At the r2SCAN+rVV10 level, Cd(SH)I [Pmn21] shows a quadrupole coupling size (I) of 374 MHz and a highest NQR line (I) of 102 MHz.